Calculated properties

r²SCAN run on AuInS4Zn2 (I-42m) finished: electric field gradient Vzz at Zn = 1.41 ×10²¹ V/m², (Vxx − Vyy)/Vzz at the Zn site = 0.00, unsigned quadrupole coupling constant (QCC) of Zn = 4.16 MHz, highest NQR transition frequency for Zn = 1.25 MHz, electric field gradient Vzz at In = -5.91 ×10²¹ V/m², (Vxx − Vyy)/Vzz at the In site = 0.00
r²SCAN run on AsCa2Rh2 (C2/c) finished: electric field gradient Vzz at As = -4.60 ×10²¹ V/m², (Vxx − Vyy)/Vzz at the As site = 0.32, unsigned quadrupole coupling constant (QCC) of As = 34.6 MHz, highest NQR transition frequency for As = 17.6 MHz